Task: estimate the r2SCAN+rVV10 result for ZrO2(111) (Fm-3m) deposited on PbS(100) (Fm-3m).
Answer: interfacial work of separation 0.515 J/m2, shortest interfacial contact distance 2.61 Å and interfacial dipole 0.708 eV

Q: What does r2SCAN+rVV10 give for rhombohedral Sb4SeS2 in R-3m, rhombohedral?
A: The lattice parameter along the a axis is 4.064 Å, the unit-cell parameter c is 39.62 Å, the ρ is 5.541 g/cm3 and the avg. NN distance r_NN is 2.787 Å.

Task: estimate the r2SCAN meta-GGA result for the (001) surface of TaNb5 in Cmmm (ending in 3 Nb over TaNb2).
Answer: work function Φ 4.57 eV

Task: estimate the r2SCAN+rVV10 result for TaSb2(001) (C2/m) deposited on RbNdS2(0001) (R-3m).
Answer: shortest interfacial contact distance 3.58 Å and interfacial dipole 2.58 eV

Q: What does BEEF-vdW give for BaCd2N2 in P-3m1?
A: The lowest zone-center optical phonon frequency (negative if imaginary) is 81.56 1/cm.

Q: What does r2SCAN meta-GGA give for tetragonal AgMgGaSe3 in I-42d, tetragonal?
A: The electronic contribution to the dielectric constant from r2SCAN is 6.17.

Q: What does HSE06 hybrid DFT give for monoclinic Ca2PuZrN4 in P2/m, monoclinic?
A: The computed electronic band gap is 1.47 eV.

Task: estimate the PET-OMAD-S (machine-learned potential) result for monoclinic Sc6Sn2SiTe3 in C2/m, monoclinic (P = 1.5 GPa).
Answer: lowest zone-center optical phonon frequency (negative if imaginary) 62.43 1/cm

Q: What does HSE06 hybrid DFT give for tetragonal BaMgAlSn2 in I-4m2, tetragonal?
A: The lowest zone-center optical phonon frequency (negative if imaginary) is 41.73 1/cm.

Task: estimate the r2SCAN+rVV10 result for NdAlO3(10-11) (R-3c) deposited on RuP2(010) (Pnnm).
Answer: interfacial work of separation 0.73 J/m2, shortest interfacial contact distance 2.44 Å and interfacial dipole -1.41 eV

Task: estimate the r2SCAN meta-GGA result for La3InO6 in Cmc21 (at 300 K).
Answer: κ_L along a 3.0 W m-1 K-1, lattice thermal conductivity along [010] 2.6 W m-1 K-1 and c-axis lattice thermal conductivity 3.9 W m-1 K-1

Task: estimate the r2SCAN meta-GGA result for monoclinic Zn3(BO3)(PO4) in Cm, monoclinic (evaluated at temperature T = 600 K).
Answer: κ_L along a 1.2 W m-1 K-1, lattice thermal conductivity along [010] 1.1 W m-1 K-1 and c-axis lattice thermal conductivity 1.4 W m-1 K-1